Task: estimate the r2SCAN result for CsCl-type LiMg.
Answer: unit cell volume 40.32 Å³ and number of formula units Z 1